Simulation summary

SiBCP (R3m) by r²SCAN => density 3.02 g/cm³, energy above competing phases 117 meV/atom, cohesive energy 5.74 eV/atom
amorphous Co87Zr7B6 by r²SCAN (remark: a learned potential made the glass; some cells are partly ordered) => density 8.53 g/cm³
MgNiGe3As4 (P-1) by r2SCAN+rVV10 => density 5.31 g/cm³, energy above competing phases 63 meV/atom, cohesive energy 3.66 eV/atom, states at Fermi level 0.06 per eV per atom
SnNi3 (I4/mmm) by r²SCAN => density 9.707 g/cm³, mean distance to the nearest neighbour 2.588 Å, lattice constant a 3.732 Å, lattice constant c 14.48 Å, mean distance from the Sn site to its 12 nearest neighbours 2.613 Å
ordered Na0.5Li0.5YbF4 (Cmcm) by r²SCAN => density 5.98 g/cm³
ordered Rb0.5K0.5HSO3 (P-1), SL with (m, n) = (2, 2) by HSE06 => density 2.643 g/cm³, mean distance to the nearest neighbour 1.546 Å, lattice constant a 5.008 Å, lattice constant b 5.861 Å, lattice constant c 12.48 Å, mean distance from K to its 8 nearest neighbours 3.000 Å
Ba2PbTiO6 (Fm-3m), (001)-plane biaxial strain: +1% by PBEsol => density 7.340 g/cm³, mean distance to the nearest neighbour 2.173 Å, shortest distance from O to its first shell of neighbours 1.947 Å, longest distance from O to its first shell of neighbours 2.181 Å, strain normal to the (001) plane -0.633 %
SrPbCl4 (R-3m), SL with (m, n) = (1, 1) by PBEsol => density 4.384 g/cm³, mean distance to the nearest neighbour 2.990 Å, lattice constant a 4.896 Å, lattice constant c 23.90 Å, mean distance from Sr to its 8 nearest neighbours 2.995 Å, mean distance from Pb to its 8 nearest neighbours 2.994 Å
MnCu3Te4 (P-43m) by PBEsol => density 6.632 g/cm³, mean distance to the nearest neighbour 2.531 Å, lattice constant a 5.742 Å, mean distance from the Cu site to its first shell of neighbours 2.572 Å
Y4Zr3O12 (P-1) by r²SCAN => density 5.41 g/cm³, energy above competing phases -13 meV/atom, cohesive energy 7.40 eV/atom
NdAg2Zn2(AsO4)3 (I41/acd) by r²SCAN => density 6.11 g/cm³
SrLaKSSe2 (Cmcm) by HSE06 => density 2.069 g/cm³, mean distance to the nearest neighbour 2.969 Å, lattice constant a 4.520 Å, lattice constant b 26.73 Å, lattice constant c 12.10 Å, mean distance from the K site to its 4 nearest neighbours 3.215 Å
B0.43Si0.32Na0.25O1.41 glass by r2SCAN+rVV10 (remark: a learned potential made the glass) => density 2.196 g/cm³, Young's modulus 40.3 GPa, mean coordination of the cations 3.95, mean bond length 1.810 Å, formation energy -2.65 eV/atom
BaSrZnO3 (Cmcm) by r²SCAN (remark: elastically unstable) => density 5.26 g/cm³
La2Ni3IrGe4 (P4mm) by r²SCAN => density 8.83 g/cm³
Al0.63Y0.2Zr0.17O1.59 glass by r2SCAN+rVV10 (remark: a learned potential made the glass) => density 4.111 g/cm³, Young's modulus 142.065 GPa, mean coordination of the cations 5.228, mean bond length 2.000 Å, formation energy -3.438 eV/atom
Dy2Pd2Ga (C2/c) by r²SCAN => density 9.95 g/cm³, energy above competing phases 36 meV/atom, states at Fermi level 0.52 per eV per atom
B1 beryllium oxide by r²SCAN => density 3.50 g/cm³, energy above competing phases 504 meV/atom, cohesive energy 5.79 eV/atom [observed: BeO (P63mc): density = 3000 kg/m³, or 3 g/cm³ (300 K), cohesive energy = 1172 kJ/mol (heats of formation)]
LuB2C (Pbam) by r²SCAN => density 8.59 g/cm³, energy above competing phases -15 meV/atom, cohesive energy 6.71 eV/atom, states at Fermi level 0.18 per eV per atom
α-germanium telluride (R3m) by r2SCAN+rVV10 => density 6.12 g/cm³, energy above competing phases 24 meV/atom, cohesive energy 3.33 eV/atom [observed: density = 6.2 g/cm³ (approximate), cohesive energy = 589 kJ/mol (heats of formation)]
Ba2RhVO6 (Fm-3m) by r²SCAN => density 6.994 g/cm³, mean distance to the nearest neighbour 2.100 Å, lattice constant a 7.927 Å, mean distance from the V site to its 6 nearest neighbours 1.904 Å
FeCoPtAu5 (Pmm2) by PBEsol => density 17.42 g/cm³, mean distance to the nearest neighbour 2.689 Å, lattice constant a 3.865 Å, lattice constant b 4.040 Å, lattice constant c 7.903 Å, mean distance from the Au site to its 12 nearest neighbours 2.807 Å
glassy cobalt-silicon-boron (80 at.% Co, 10 at.% Si and 10 at.% B) by r²SCAN (remark: a learned potential made the glass; some cells are partly ordered) => density 8.16 g/cm³
silicon lanthanum oxynitride glass (Si0.65La0.35O0.644N0.787) by r2SCAN+rVV10 (remark: a learned potential made the glass) => density 4.40 g/cm³